Within DFT (r2SCAN), Sr₂RhGa₆ (P3̄m1, #164) is found to have a width of the hyperbolic region of 0.00 eV and an absorptive part ε_2 of the interband dielectric function averaged from 800 to 2500 nm of 54.
CaLa₆Mg₅ (Cmmm, #65) was studied in DFT (r2SCAN), where its width of the hyperbolic region equals 0.00 eV and its absorptive part ε_2 of the interband dielectric function averaged from 800 to 2500 nm equals 37.
Zn3Al12Ge (P4/mmm) was studied in DFT (r2SCAN), where its width of the hyperbolic region equals 0.00 eV and its absorptive part ε_2 of the interband dielectric function averaged from 800 to 2500 nm equals 63.
Zr₄SiN₂ (Cmcm, #63) was studied in DFT (r2SCAN), where its width of the hyperbolic region equals 0.00 eV and its absorptive part ε_2 of the interband dielectric function averaged from 800 to 2500 nm equals 37.
MgRh₃In₃ (R3̄m, #166) was studied in DFT (r2SCAN), where its width of the hyperbolic region equals 0.00 eV and its absorptive part ε_2 of the interband dielectric function averaged from 800 to 2500 nm equals 36.
Sc₃Au₄Zn₂ (Amm2, #38) was studied in DFT (r2SCAN), where its width of the hyperbolic region equals 0.00 eV and its absorptive part ε_2 of the interband dielectric function averaged from 800 to 2500 nm equals 37.
CaMg2Ga4 (C2/c) was studied in DFT (r2SCAN), where its width of the hyperbolic region equals 0.00 eV and its absorptive part ε_2 of the interband dielectric function averaged from 800 to 2500 nm equals 39.
Within DFT (r2SCAN), Ag₆Zn₁₂Al (R3̄, #148) is found to have a width of the hyperbolic region of 0.00 eV and an absorptive part ε_2 of the interband dielectric function averaged from 800 to 2500 nm of 76.